delafossite silver gallate in R-3m by r2SCAN+D3(BJ) => cell volume (hexagonal axes, 12 atoms) 142.0 Å³
InIr2Zr in Fm-3m by DFT-PBEsol => unit-cell volume 270.7 Å³, number of formula units Z 4
zincblende gallium monoarsenide in F-43m by GFN1-xTB (tight binding) => volume of the conventional unit cell (Z = 4) 192.6 Å³
SnGe4SSe4 in R3m by r2SCAN+rVV10 => volume of the unit cell (hexagonal axes, 30 atoms) 698.8 Å³
GaAl3Sc4O12 in P-1 by B3LYP => volume of the unit cell (20 atoms) 193.2 Å³
GaAlCuAgSe2Te2 in C2 by DFT (r2SCAN) => cell volume 416.3 Å³, number of formula units Z 2, volume per atom 26.02 Å³
Ga2Al4O9 in C2/m by DFT-PBEsol => volume of the unit cell 583.8 Å³, number of formula units Z 4, volume per atom 9.730 Å³
Zr3Ga2 in P4/mbm by r2SCAN+SOC => conventional cell volume 199.1 Å³, number of formula units Z 2, volume per atom 19.91 Å³
LuMoO4(OH) in P-1 by DFT (r2SCAN) => conventional cell volume (Z = 2) 189.4 Å³, volume per atom 11.84 Å³
Sc4TiO4 in I4/m by MACE-MPA-0 (machine-learned potential) => unit cell volume 222.6 Å³, number of formula units Z 2
HfSrSb2Te2 in P4mm by WC => cell volume (6 atoms) 166.0 Å³
Co5Mo3 in P4/mmm by MS-B86bl (remark: not the ground state) => unit-cell volume (Z = 1) 100.2 Å³
Ni9In7Ga2 in P6/mmm by DFT (r2SCAN) => volume of the conventional unit cell 295.0 Å³, number of atoms in the cell 18, volume per atom 16.39 Å³
cubic scandium(III) nitride by AM05 => volume of the unit cell 89.47 Å³, number of atoms in the cell 8
WMgNaN3 in C2/m by DFT (r2SCAN) => volume of the conventional unit cell (24 atoms) 315.1 Å³
LuCsSiS4 in P21 by HSEsol => volume of the conventional unit cell (Z = 2) 360.5 Å³
AlHgRbF6 in P312 by DFT (r2SCAN) => unit cell volume 158.0 Å³, number of atoms in the cell 9
PtMgY2 in Fm-3m by DFT (r2SCAN) => unit cell volume (Z = 4) 371.0 Å³
Bi2SeS2 in Pnma by DFT (r2SCAN) => volume of the unit cell (20 atoms) 558.4 Å³
Ga5As3Sb2 in Cm by PET-MAD-S 1.6 (machine-learned potential) => unit cell volume (20 atoms) 502.6 Å³
Al4Ga4TeSe7 in P3m1 by PET-MAD-S 1.6+D3(BJ) (machine-learned potential) => cell volume V 403.8 Å³, number of formula units Z 1, volume per atom 25.24 Å³
Fe2Nb4Ge in Cmmm by DFT-PBEsol => cell volume 207.8 Å³, number of formula units Z 2
Cu2Ag2Co3 in C2/m by hybrid DFT (HSE06) (remark: doubtful) => conventional cell volume 194.8 Å³, number of formula units Z 2
La3AlO in Pm-3m by r2SCAN+rVV10 => unit cell volume (Z = 1) 126.4 Å³
TaMoIr6 in P-6m2 by MACE-MPA-0 (machine-learned potential) => volume of the conventional unit cell 118.4 Å³, number of formula units Z 1, volume per atom 14.80 Å³
AlInN2 in Pmn21 by DFT-PBEsol => volume of the conventional unit cell (8 atoms) 101.9 Å³
WIrO4 in Cmmm by MACE-MPA-0 (machine-learned potential) (remark: doubtful: it relaxed to a cell whose proportions differ from the given one's by over 8%) => unit cell volume 140.1 Å³, number of formula units Z 2
TaMo2W in P4/mmm by DFT (LDA) => cell volume V (Z = 1) 62.23 Å³, volume per atom 15.56 Å³
CrBaF4 in C2/m by r2SCAN+U => conventional cell volume 191.8 Å³, number of formula units Z 2
Sn2Cd2P3Sb in C2 by DFT-PBEsol => volume of the conventional unit cell 431.3 Å³, number of formula units Z 2, volume per atom 26.96 Å³
Ir3Se2Te4 in C2/m by DFT-PBEsol => conventional cell volume 396.1 Å³, number of atoms in the cell 18, volume per atom 22.01 Å³
Al3In2N5 in C2 by r2SCAN+D3(BJ) => cell volume V 242.3 Å³, number of atoms in the cell 20